Calculated properties

With r²SCAN, we obtain for Ni2RuIr (I-4m2) a Ni–Ir nearest-neighbor distance of 2.55 Å and a Ni–Ru nearest-neighbor distance of 2.55 Å. Calculations on monoclinic cesium thallium lead bromide (Cs2TlPbBr6) (P21/c, #14) with r2SCAN+rVV10 yield a principal component of the electric field gradient at the lead site of 1.72 ×10²¹ V/m² and an EFG asymmetry (Pb) of 0.59.